{"formula": "CaMg2FeH8", "sg": "P-3m1", "xc": "r2SCAN", "EFG tensor eigenvalue V_zz for Ca [×10²¹ V/m²]": -2.44, "Ca quadrupolar asymmetry parameter η_Q": 0.00, "Ca quadrupolar coupling constant C_Q (absolute value) [MHz]": 2.41, "highest-frequency Ca NQR line [MHz]": 0.516, "EFG tensor eigenvalue V_zz for Mg [×10²¹ V/m²]": -0.55, "Mg quadrupolar asymmetry parameter η_Q": 0.00}
{"formula": "La6Sn2BiSe3", "sg": "C2/m", "xc": "r2SCAN+rVV10", "EFG tensor eigenvalue V_zz for Sn [×10²¹ V/m²]": 0.77, "Sn quadrupolar asymmetry parameter η_Q": 0.08, "EFG tensor eigenvalue V_zz for Bi [×10²¹ V/m²]": 5.48, "Bi quadrupolar asymmetry parameter η_Q": 0.51, "Bi quadrupolar coupling constant C_Q (absolute value) [MHz]": 55.9, "highest-frequency Bi NQR line [MHz]": 9.11}
{"formula": "TiTa2Sn", "sg": "P4/mmm", "xc": "r2SCAN", "EFG tensor eigenvalue V_zz for Ti [×10²¹ V/m²]": -7.99, "Ti quadrupolar asymmetry parameter η_Q": 0.00, "Ti quadrupolar coupling constant C_Q (absolute value) [MHz]": 47.7, "highest-frequency Ti NQR line [MHz]": 10.2, "EFG tensor eigenvalue V_zz for Ta [×10²¹ V/m²]": -20.5, "Ta quadrupolar asymmetry parameter η_Q": 0.37}
{"formula": "Sc6AsS3", "sg": "P21/m", "xc": "r2SCAN", "EFG tensor eigenvalue V_zz for As [×10²¹ V/m²]": -6.24, "As quadrupolar asymmetry parameter η_Q": 0.88, "As quadrupolar coupling constant C_Q (absolute value) [MHz]": 46.9, "highest-frequency As NQR line [MHz]": 26.4}
{"formula": "MoFeNi6", "sg": "P4/mmm", "xc": "r2SCAN", "EFG tensor eigenvalue V_zz for Mo [×10²¹ V/m²]": 2.62, "Mo quadrupolar asymmetry parameter η_Q": 0.00, "Mo quadrupolar coupling constant C_Q (absolute value) [MHz]": 1.39, "highest-frequency Mo NQR line [MHz]": 0.418, "EFG tensor eigenvalue V_zz for Fe [×10²¹ V/m²]": -0.45, "Fe quadrupolar asymmetry parameter η_Q": 0.00}
{"formula": "La5IrGe2", "sg": "Pbam", "xc": "r2SCAN", "EFG tensor eigenvalue V_zz for Ge [×10²¹ V/m²]": -3.41, "Ge quadrupolar asymmetry parameter η_Q": 0.86, "Ge quadrupolar coupling constant C_Q (absolute value) [MHz]": 16.2, "highest-frequency Ge NQR line [MHz]": 2.52}
{"formula": "Ti2Mo4Al3C3", "sg": "C2/c", "xc": "r2SCAN", "EFG tensor eigenvalue V_zz for Ti [×10²¹ V/m²]": 1.81, "Ti quadrupolar asymmetry parameter η_Q": 0.42, "Ti quadrupolar coupling constant C_Q (absolute value) [MHz]": 10.8, "highest-frequency Ti NQR line [MHz]": 2.27}
{"formula": "C10H12La2O16", "sg": "P21/c", "xc": "r2SCAN+rVV10", "EFG tensor eigenvalue V_zz for La [×10²¹ V/m²]": 9.16, "La quadrupolar asymmetry parameter η_Q": 0.78, "La quadrupolar coupling constant C_Q (absolute value) [MHz]": 45.6, "highest-frequency La NQR line [MHz]": 9.15}
{"formula": "Sr2RhC2", "sg": "P-3m1", "xc": "r2SCAN", "EFG tensor eigenvalue V_zz for C [×10²¹ V/m²]": -4.43, "C quadrupolar asymmetry parameter η_Q": 0.00}
{"formula": "Li2ZnSn2", "sg": "I4_1/amd", "xc": "r2SCAN", "EFG tensor eigenvalue V_zz for Li [×10²¹ V/m²]": 0.02, "EFG tensor eigenvalue V_zz for Zn [×10²¹ V/m²]": 0.87, "Zn quadrupolar asymmetry parameter η_Q": 0.00, "Zn quadrupolar coupling constant C_Q (absolute value) [MHz]": 2.56, "highest-frequency Zn NQR line [MHz]": 0.768, "EFG tensor eigenvalue V_zz for Sn [×10²¹ V/m²]": 13.7}
{"formula": "CaLaCu4", "sg": "Immm", "xc": "r2SCAN", "EFG tensor eigenvalue V_zz for Ca [×10²¹ V/m²]": 1.20, "Ca quadrupolar asymmetry parameter η_Q": 0.72, "Ca quadrupolar coupling constant C_Q (absolute value) [MHz]": 1.19, "highest-frequency Ca NQR line [MHz]": 0.240, "EFG tensor eigenvalue V_zz for La [×10²¹ V/m²]": 3.76, "La quadrupolar asymmetry parameter η_Q": 0.71}
{"formula": "La4IrPd", "sg": "P21/m", "xc": "r2SCAN", "EFG tensor eigenvalue V_zz for Pd [×10²¹ V/m²]": -9.76, "Pd quadrupolar asymmetry parameter η_Q": 0.87, "Pd quadrupolar coupling constant C_Q (absolute value) [MHz]": 156, "highest-frequency Pd NQR line [MHz]": 42.1}
{"formula": "RbC2N2I3", "sg": "Pmmn", "xc": "r2SCAN+rVV10", "EFG tensor eigenvalue V_zz for Rb [×10²¹ V/m²]": 2.91, "Rb quadrupolar asymmetry parameter η_Q": 0.50, "Rb quadrupolar coupling constant C_Q (absolute value) [MHz]": 9.38, "highest-frequency Rb NQR line [MHz]": 4.88, "EFG tensor eigenvalue V_zz for C [×10²¹ V/m²]": -3.24, "C quadrupolar asymmetry parameter η_Q": 0.10}
{"formula": "Y2Ag3Zn", "sg": "Pmm2", "xc": "r2SCAN", "EFG tensor eigenvalue V_zz for Zn [×10²¹ V/m²]": 8.36, "Zn quadrupolar asymmetry parameter η_Q": 0.17, "Zn quadrupolar coupling constant C_Q (absolute value) [MHz]": 24.7, "highest-frequency Zn NQR line [MHz]": 7.35}
{"formula": "V4Co2Ir3", "sg": "C2/m", "xc": "r2SCAN", "EFG tensor eigenvalue V_zz for Co [×10²¹ V/m²]": 2.80, "Co quadrupolar asymmetry parameter η_Q": 0.76, "Co quadrupolar coupling constant C_Q (absolute value) [MHz]": 28.5, "highest-frequency Co NQR line [MHz]": 5.72}
{"formula": "LuB2C2", "sg": "P4/mbm", "xc": "r2SCAN", "EFG tensor eigenvalue V_zz for Lu [×10²¹ V/m²]": 6.01, "Lu quadrupolar asymmetry parameter η_Q": 0.00, "Lu quadrupolar coupling constant C_Q (absolute value) [MHz]": 507, "highest-frequency Lu NQR line [MHz]": 109, "EFG tensor eigenvalue V_zz for B [×10²¹ V/m²]": 1.37, "B quadrupolar asymmetry parameter η_Q": 0.27}
{"formula": "Pr2Bi", "sg": "I4/mmm", "xc": "r2SCAN+rVV10", "EFG tensor eigenvalue V_zz for Bi [×10²¹ V/m²]": 2.04, "Bi quadrupolar asymmetry parameter η_Q": 0.00, "Bi quadrupolar coupling constant C_Q (absolute value) [MHz]": 20.8, "highest-frequency Bi NQR line [MHz]": 3.46}
{"formula": "Li3Pt2Si", "sg": "I4_1/amd", "xc": "r2SCAN", "EFG tensor eigenvalue V_zz for Si [×10²¹ V/m²]": 1.61, "Si quadrupolar asymmetry parameter η_Q": 0.00}
{"formula": "Ca2BiS", "sg": "R-3m", "xc": "r2SCAN+rVV10", "EFG tensor eigenvalue V_zz for Ca [×10²¹ V/m²]": -0.72, "Ca quadrupolar asymmetry parameter η_Q": 0.00, "Ca quadrupolar coupling constant C_Q (absolute value) [MHz]": 0.711, "highest-frequency Ca NQR line [MHz]": 0.152, "EFG tensor eigenvalue V_zz for Bi [×10²¹ V/m²]": -65.3, "Bi quadrupolar asymmetry parameter η_Q": 0.00}
{"formula": "Sr3Pd6Ga2", "sg": "Im-3m", "xc": "r2SCAN", "EFG tensor eigenvalue V_zz for Sr [×10²¹ V/m²]": 7.81, "Sr quadrupolar asymmetry parameter η_Q": 0.00, "Sr quadrupolar coupling constant C_Q (absolute value) [MHz]": 57.6, "highest-frequency Sr NQR line [MHz]": 9.60, "EFG tensor eigenvalue V_zz for Pd [×10²¹ V/m²]": 10.4, "Pd quadrupolar asymmetry parameter η_Q": 0.34}
{"formula": "Rh4Zn2InSn", "sg": "P4/mmm", "xc": "r2SCAN", "EFG tensor eigenvalue V_zz for Sn [×10²¹ V/m²]": 0.42, "Sn quadrupolar asymmetry parameter η_Q": 0.00}
{"formula": "C28H36S2", "sg": "P-1", "xc": "r2SCAN+rVV10", "EFG tensor eigenvalue V_zz for S [×10²¹ V/m²]": 17.2, "S quadrupolar asymmetry parameter η_Q": 0.73, "S quadrupolar coupling constant C_Q (absolute value) [MHz]": 28.9, "highest-frequency S NQR line [MHz]": 15.7}
{"formula": "CaAc4Se7", "sg": "Cm", "xc": "r2SCAN+rVV10", "EFG tensor eigenvalue V_zz for Ca [×10²¹ V/m²]": -0.79, "Ca quadrupolar asymmetry parameter η_Q": 0.59, "Ca quadrupolar coupling constant C_Q (absolute value) [MHz]": 0.777, "highest-frequency Ca NQR line [MHz]": 0.160}
{"formula": "NiRh4Zn", "sg": "C2/m", "xc": "r2SCAN", "EFG tensor eigenvalue V_zz for Ni [×10²¹ V/m²]": -0.95, "Ni quadrupolar asymmetry parameter η_Q": 0.42, "Ni quadrupolar coupling constant C_Q (absolute value) [MHz]": 3.73, "highest-frequency Ni NQR line [MHz]": 1.92, "EFG tensor eigenvalue V_zz for Zn [×10²¹ V/m²]": -1.42, "Zn quadrupolar asymmetry parameter η_Q": 0.89}